DFT results

r2SCAN with HSE06 band edges run on Sr6ScAl(BO3)6 (space group R-3), B vacancy finished: transition level above valence band (+2/+1) = 0.81 eV, transition level below conduction band (+2/+1) = 6.09 eV, transition level above valence band (+1/0) = 2.16 eV, transition level below conduction band (+1/0) = 4.73 eV, transition level above valence band (0/-1) = 2.28 eV, transition level below conduction band (0/-1) = 4.61 eV
DD-RSH-CAM run on La2Ag2O2TeSe (space group No. 99), Zr substitutional on La, Wyckoff site 1b, x = 0.5, y = 0.5, z = 0.6 finished: transition level above valence band (+1/0) = 1.97 eV, transition level below conduction band (+1/0) = 0.40 eV, transition level above valence band (0/-1) = 2.35 eV, transition level below conduction band (0/-1) = 0.02 eV
HSE06 run on Cs3Al2Sb3 (space group P21/m), interstitial Sb finished: transition level above valence band (+1/0) = 0.66 eV, transition level below conduction band (+1/0) = 0.59 eV, transition level above valence band (0/-1) = 0.78 eV, transition level below conduction band (0/-1) = 0.47 eV
HSE06 run on 4H-SiC (space group No. 186), Cl substitutional on C next to an interstitial N atom (remark: Cl_C–N_i(+2) is lower with its parts further apart) finished: transition level above valence band (+2/0) = 1.32 eV, transition level below conduction band (+2/0) = 1.82 eV
HSE06 run on MgGa2GeN4 (space group No. 121), O substitutional on N finished: transition level above valence band (+1/0) = 3.39 eV, transition level below conduction band (+1/0) = 0.03 eV
DD-RSH-CAM run on ekanite (Ca2ThSi8O20), Nb substitutional on Th finished: transition level above valence band (+1/0) = 3.85 eV, transition level below conduction band (+1/0) = 5.51 eV
HSE06 run on In2Se2S (space group I41md), Se vacancy (remark: further charges may be stable) finished: transition level above valence band (+2/0) = 0.84 eV, transition level below conduction band (+2/0) = 1.51 eV, transition level above valence band (0/-2) = 2.16 eV, transition level below conduction band (0/-2) = 0.19 eV
DD-RSH-CAM run on β-Ga2O3, O self-interstitial finished: transition level above valence band (+3/+2) = 1.36 eV, transition level below conduction band (+3/+2) = 4.37 eV, transition level above valence band (+2/+1) = 1.41 eV, transition level below conduction band (+2/+1) = 4.32 eV, transition level above valence band (+1/0) = 2.33 eV, transition level below conduction band (+1/0) = 3.40 eV
HSE06 run on Ba4SrO5 (space group No. 87), La substitutional on Ba finished: transition level above valence band (+1/0) = 3.49 eV, transition level below conduction band (+1/0) = 0.00 eV
r2SCAN+rVV10 with HSE06 band edges run on PrOBr (space group No. 129), Cl substitutional on O (remark: further charges may be stable; 4f levels left out) finished: transition level above valence band (+1/0) = 5.08 eV, transition level below conduction band (+1/0) = 0.45 eV
HSE06 run on xenotime YPO4, F substitutional on O finished: transition level above valence band (+1/-1) = 4.77 eV, transition level below conduction band (+1/-1) = 3.05 eV
HSE06 run on Ga2Si2O7 (space group No. 14), O vacancy, at (0.3, 0.51, 0.15) on a 4e lattice site (remark: further charges may be stable) finished: transition level above valence band (+2/0) = 3.34 eV, transition level below conduction band (+2/0) = 2.49 eV
DD-RSH-CAM run on AgInS2 (space group Pna21), S vacancy, site 4a at 0.09 0.13 0.38 finished: transition level above valence band (+2/0) = 0.92 eV, transition level below conduction band (+2/0) = 1.19 eV
r2SCAN with HSE06 band edges run on PtSiSb (space group No. 61), interstitial H atom finished: transition level above valence band (+1/0) = 0.38 eV, transition level below conduction band (+1/0) = 0.01 eV
r2SCAN+rVV10 with HSE06 band edges run on In3AlSb4 (space group No. 215), Mg substitutional on Al finished: transition level above valence band (0/-1) = 0.02 eV, transition level below conduction band (0/-1) = 0.81 eV
r2SCAN with HSE06 band edges run on Li3NbO4 (space group No. 13), N substitutional on O, Wyckoff position 4g (0.27, 0.39, 0.5) (remark: further charges may be stable) finished: transition level above valence band (+3/+2) = 1.52 eV, transition level below conduction band (+3/+2) = 3.96 eV, transition level below conduction band (+2/0) = 3.84 eV, transition level above valence band (0/-1) = 1.88 eV, transition level below conduction band (0/-1) = 3.60 eV
r2SCAN+rVV10 with HSE06 band edges run on 2H-MoSeS, Nb substitutional on Mo finished: transition level above valence band (0/-1) = 0.08 eV, transition level below conduction band (0/-1) = 1.28 eV
r2SCAN with HSE06 band edges run on TmAcWO6 (space group No. 149), Tm on the Ac site (remark: 4f levels left out) finished: transition level above valence band (+1/0) = 1.10 eV, transition level below conduction band (+1/0) = 3.58 eV
DD-RSH-CAM run on BaGe2As2 (space group No. 105), S substitutional on As finished: transition level above valence band (+1/0) = 0.63 eV, transition level below conduction band (+1/0) = 0.01 eV
HSE06 run on ferroelectric LiTaO3, W substitutional on Li finished: transition level above valence band (0/-1) = 4.41 eV, transition level below conduction band (0/-1) = 0.99 eV
DD-RSH-CAM run on beta-MgSO4, C substitutional on O, crystallographic site 8d, x/a = 0.12, y/b = 0.07, z/c = 0.34 finished: transition level above valence band (-1/-2) = 7.00 eV, transition level below conduction band (-1/-2) = 3.84 eV
DD-RSH-CAM run on CaAlSiO4F (space group C2/c), P on Si's site finished: transition level above valence band (+1/-1) = 8.03 eV, transition level below conduction band (+1/-1) = 1.59 eV
r2SCAN run on α-quartz SiO2 (space group P3221), P on Si's site next to interstitial H (remark: P_Si–H_i(+2) is lower with its parts further apart) finished: transition level above valence band (+2/0) = 2.31 eV
DD-RSH-CAM run on CaZnO2 (space group No. 33), Li substitutional on Zn finished: transition level above valence band (+1/-1) = 2.12 eV, transition level below conduction band (+1/-1) = 3.37 eV